r2SCAN meta-GGA gives SrNiTeO6 (space group P312) a unit-cell parameter a of 5.012 Å, a cell parameter along the c axis of 5.458 Å, a density of 5.173 g/cm³, a mean nearest-neighbour (NN) spacing of 1.951 Å, a shortest Sr–neighbor distance in the first coordination shell of 2.517 Å and a first-shell Sr bond distance (max.) of 2.517 Å.